* CsBiPdF6 (cesium bismuth palladium fluoride) [No. 8]: r²SCAN electron mass parallel to the b-axis 0.78 mₑ, electron effective mass along the a axis 0.99 mₑ, electron mass parallel to the c-axis 14 mₑ
* CaNi2O4 (calcium nickel oxide) [No. 141]: r2SCAN+U in-plane electron effective mass m*ab 0.91 mₑ, electron mass parallel to the c-axis 2.4 mₑ
* Na2Tl2MnO6 [C2/m]: r²SCAN electron effective mass at 2° from the a axis 0.33 mₑ, electron mass parallel to the b-axis 0.40 mₑ, me* at 2° from the ab-plane normal 1.0 mₑ
* Sr(PF6)Cl [R3m]: r²SCAN in-plane electron effective mass m*ab 0.49 mₑ, electron mass parallel to the c-axis 0.74 mₑ
* Ba2YFe3O8 (barium yttrium iron oxide) [No. 123]: r2SCAN+U in-plane electron effective mass m*ab 2.3 mₑ, electron mass parallel to the c-axis 25 mₑ
* K3HgZn2F9 (potassium mercury zinc fluoride) [No. 164]: r²SCAN in-plane electron effective mass m*ab 0.52 mₑ, electron mass parallel to the c-axis 0.59 mₑ
* Li4CuO3 (lithium copper oxide) [No. 9]: r²SCAN electron mass parallel to the b-axis 36 mₑ, effective mass mn* for electrons 6° away from [101] 37 mₑ
* Mg2K2SbP [No. 99]: r2SCAN+rVV10 in-plane electron effective mass m*ab 0.28 mₑ, electron mass parallel to the c-axis 0.27 mₑ
* CaSnSe3 (calcium tin selenide) [No. 148]: r2SCAN+rVV10 in-plane electron effective mass m*ab 0.21 mₑ, electron mass parallel to the c-axis 0.22 mₑ
* SiO2 [No. 2]: r²SCAN electron effective mass along the a axis 0.56 mₑ, me* (⊥ ac) 0.66 mₑ, electron mass 2° off the c-axis 0.82 mₑ; vs experiment: SiO2 (amorphous): electron mass = 0.5 m_e (film, tunnelling effective mass, thermally grown thin oxide, Fowler-Nordheim tunnelling)
* CsNaPdSb2 (cesium sodium palladium antimonide) [No. 63]: r2SCAN+rVV10 electron effective mass along the a axis 0.62 mₑ, electron mass parallel to the c-axis 0.69 mₑ, electron mass parallel to the b-axis 1.0 mₑ
* Li2PdO3 (lithium palladium oxide) [No. 12]: r²SCAN effective mass mn* for electrons 10° away from [101] 0.93 mₑ, electron mass parallel to the b-axis 1.4 mₑ, effective mass mn* for electrons 10° away from [10−1] 3.3 mₑ
* BiBO3 [No. 13]: r²SCAN me* at 3° from the ab-plane normal 0.74 mₑ, electron mass parallel to the b-axis 1.3 mₑ, electron effective mass at 3° from the a axis 1.4 mₑ
* C26H18Br4CuN4O2 [No. 2]: r2SCAN+rVV10 electron mass 2° off the c-axis 19 mₑ
* C10H6N2O4S2 [No. 14]: r2SCAN+rVV10 electron mass parallel to the b-axis 2.2 mₑ, electron mass parallel to the c-axis 11 mₑ
* scheelite-type ReAgO4: r²SCAN in-plane electron effective mass m*ab 1.1 mₑ, electron mass parallel to the c-axis 2.0 mₑ